Calculated properties

calcium in platinum at 850 K | r2SCAN | segregation energy at the deepest site -1.666 eV | volume added per dissolved atom 5.392 Å³